Calculated properties

NiBaF4 in Cmc21, #36 by r2SCAN+rVV10 => total moment μ_tot 0.00 μB per formula unit